Calculated properties

Compound & Symmetry & Functional & Result \\
\hline
PbCd3Se2S2 & Cm & r2SCAN meta-GGA & unit cell volume (Z = 2) 448.5 Å³; volume per atom 28.03 Å³ \\
La2PtO5 & P21/c & r2SCAN meta-GGA & conventional cell volume (32 atoms) 432.6 Å³ \\
In2AuSb3 & P-3m1 & r2SCAN+SOC & volume of the unit cell 159.9 Å³; number of atoms in the cell 6 \\
MgZnSn$_{2}$O$_{6}$ & R3, No. 146 & DFT (PBEsol) & volume of the unit cell (hexagonal axes) 342.1 Å³; number of formula units Z 3 \\
La$_{5}$Al$_{3}$Ti$_{3}$O$_{18}$ & P$\bar{1}$, No. 2 & HSE06 hybrid DFT & volume of the conventional unit cell 675.1 Å³; number of formula units Z 2 \\
Sr$_{3}$Lu$_{4}$O$_{9}$ & R32, No. 155 & r2SCAN meta-GGA & volume of the unit cell (hexagonal axes, Z = 3) 734.9 Å³ \\
CoPt$_{2}$Ni & C2/m, No. 12 & DFT (PBEsol) & unit cell volume (8 atoms) 104.3 Å³ \\
SrYBO4 & P21/m & r2SCAN meta-GGA & cell volume (14 atoms) 168.3 Å³ \\